1. Fe2As2TeSe (P-1): MS-B86bl (remark: doubtful) hole mass (harmonic mean over directions) 1.121 m_e
2. K2MgZnF6 (Fm-3m): MS0 (remark: doubtful) hole mass (harmonic mean over directions) 4.701 m_e
3. Cs2BaH4 (I4/mmm): DFT (PBEsol) hole mass (harmonic mean over directions) 0.999 m_e, shear modulus (Hill average) 6.76 GPa, Young's modulus (Hill average) 17.35 GPa, elastic constant C11 32.87 GPa, elastic constant C12 2.68 GPa
4. Li8AgAuBr6 (Immm): DFT (PBEsol) hole mass (harmonic mean over directions) 0.319 m_e
5. TaRhGe (F-43m): DFT (PBEsol) (remark: doubtful) hole mass (harmonic mean over directions) 0.506 m_e
6. Cd3Zn2STe4 (Cm), 2 GPa: DFT (PBEsol) hole mass (harmonic mean over directions) 0.182 m_e
7. monoclinic AlNbO4, shear strain of +4.5% between the [100] and [010] directions: DFT (r2SCAN) (remark: doubtful) hole mass (harmonic mean over directions) 2.943 m_e
8. Y6O6TeS2 (P-31m): PBEsol+SOC hole mass (harmonic mean over directions) 0.625 m_e
9. BeAg2SiS4 (C2), atomic ordering with C2 symmetry: DFT (r2SCAN) (remark: doubtful) hole mass (harmonic mean over directions) 1.072 m_e
10. lime (CaO), (110)-plane biaxial strain: -3.6%, cell clamped out of plane: DFT (PBEsol) hole mass (harmonic mean over directions) 0.810 m_e, energy relative to the unstrained cell 35.43 meV/atom, mean in-plane stress, positive in tension -12.19 GPa
11. PbGeTeO6 (P-6c2): mBJ hole mass (harmonic mean over directions) 0.767 m_e
12. Sr2TeF2 (I4/mmm): HLE17 hole mass (harmonic mean over directions) 0.750 m_e
13. BaSrNi2O6 (P-6m2): DFT (PBEsol) (remark: doubtful) hole mass (harmonic mean over directions) 4.817 m_e
14. Li2SnMg2Te4 (C2/m): DFT (r2SCAN) hole mass (harmonic mean over directions) 0.525 m_e
15. urea (CH4N2O) (P-421m), at 2 GPa: GLLB-SC hole mass (harmonic mean over directions) 5.161 m_e
16. K4SeTe (P4/mmm): DFT (PBEsol) (remark: doubtful) hole mass (harmonic mean over directions) 2.342 m_e
17. MgMnSe2 (P-4m2), under biaxial strain of +2% in the (001) plane: mTASK hole mass (harmonic mean over directions) 0.605 m_e
18. Rb2TeCl4Br2 (I4/mmm): WC hole mass (harmonic mean over directions) 1.552 m_e
19. Sr2Lu2Cu2SeS5 (Cm): DFT (PBEsol) hole mass (harmonic mean over directions) 0.508 m_e, shear modulus (Hill average) 35.20 GPa, Young's modulus (Hill average) 89.04 GPa, highest zone-centre vibration of the computed cell 302.6 cm⁻¹, energy of mixing from SrLuCuSe3 and SrLuCuS3 in the Cmcm structure -2.916 meV/atom, Poisson's ratio (Hill average) 0.265
20. In2Ga2P3As (Pm), under biaxial strain of +1.5% in the (001) plane: DFT (PBEsol) (remark: doubtful: the gap is so narrow that the bands may be inverted) hole mass (harmonic mean over directions) 0.094 m_e
21. ZnTa2O6 (Imm2): DFT (PBEsol) hole mass (harmonic mean over directions) 1.553 m_e, shear modulus (Hill average) 80.35 GPa, Young's modulus (Hill average) 210.6 GPa, Poisson's ratio (Hill average) 0.310, longitudinal speed of sound in a polycrystal 6.031 km/s
22. Ca6Si2SO (C2/m): DFT (r2SCAN) hole mass (harmonic mean over directions) 0.254 m_e, shear modulus (Hill average) 24.75 GPa, Young's modulus (Hill average) 63.93 GPa, Poisson's ratio (Hill average) 0.292, longitudinal speed of sound in a polycrystal 5.990 km/s, transverse speed of sound in a polycrystal 3.249 km/s
23. CsScTe2 (P63/mmc): DFT-LDA hole mass (harmonic mean over directions) 0.312 m_e, shear modulus (Hill average) 20.23 GPa, Young's modulus (Hill average) 51.06 GPa, elastic constant C11 55.40 GPa, elastic constant C12 22.49 GPa
24. CdSnO3 (R32): DFT (r2SCAN) (remark: doubtful) hole mass (harmonic mean over directions) 1.634 m_e
25. Ba2ZnO3 (C2/c): DFT (PBEsol) (remark: doubtful) hole mass (harmonic mean over directions) 2.000 m_e
26. Y2VPO8 (I-4m2): DFT-LDA hole mass (harmonic mean over directions) 4.167 m_e, shear modulus (Hill average) 59.00 GPa, Young's modulus (Hill average) 157.1 GPa, highest zone-centre vibration of the computed cell 1043 cm⁻¹, energy of mixing from YPO4 and YVO4 in the I41/amd structure 4.826 meV/atom, Poisson's ratio (Hill average) 0.331
27. MgGa2GeN4 (Pmm2): DFT-LDA hole mass (harmonic mean over directions) 1.230 m_e, shear modulus (Hill average) 94.06 GPa, Young's modulus (Hill average) 239.5 GPa, Poisson's ratio (Hill average) 0.273, longitudinal speed of sound in a polycrystal 7.495 km/s
28. CsGaNH (P3m1): TASK hole mass (harmonic mean over directions) 0.689 m_e
29. Sr3CaS3O (P4/mmm): rSCAN hole mass (harmonic mean over directions) 1.078 m_e
30. Ba2SrIn4O9 (R32): PBEsol+D3 hole mass (harmonic mean over directions) 1.855 m_e
31. CaPbTeO6 (P312), using the SrPbTeO6 cell parameters: DFT (PBEsol) (remark: doubtful) hole mass (harmonic mean over directions) 4.609 m_e
32. Mg6S5 (C2/m): DFT (PBEsol) hole mass (harmonic mean over directions) 0.583 m_e, shear modulus (Hill average) 47.01 GPa, Young's modulus (Hill average) 114.1 GPa, Poisson's ratio (Hill average) 0.214, longitudinal speed of sound in a polycrystal 7.155 km/s